Calculated properties

Ag1 Gd1 Te2 in No. 113
functional: r2SCANh
total spin moment per formula unit: 0.00 μB

In2 Ra1 Te4 in No. 66
functional: DFT (r2SCAN)
total spin moment per formula unit: 0.00 μB

B2 Be1 O4 in No. 148
functional: hybrid DFT (HSE06)
total spin moment per formula unit: 0.00 μB

Eu3Fe5O12 in Ia-3d
functional: revPBE+D3
total spin moment per formula unit: 13.04 μB

CdCo2O3 in P3m1
functional: LDA+U
remark: not the ground state
total spin moment per formula unit: 5.99 μB

Ge2 Li3 Mg3 Si1 in No. 189
functional: DFT-PBE
total spin moment per formula unit: 0.00 μB

BaAuGa in P-6m2
functional: DFT (r2SCAN)
total spin moment per formula unit: 0.00 μB

Mn1 Ni2 Zn1 in No. 166
functional: SOGGA11
remark: not the ground state
total spin moment per formula unit: 0.00 μB

As5 Si7 V6 in No. 35
functional: DFT (r2SCAN)
total spin moment per formula unit: 0.00 μB

Mn2 Ni4 Pd1 Pt1 in No. 47
functional: DFT-PBEsol
remark: another spin order may be lower
total spin moment per formula unit: 9.22 μB

Co1 Cu10 Pt1 in No. 12
functional: PBEsol+SOC
remark: another spin order may be lower
total spin moment per formula unit: 1.23 μB

S5 Sc2 Zr3 in No. 187
functional: r2SCAN+rVV10
total spin moment per formula unit: 0.00 μB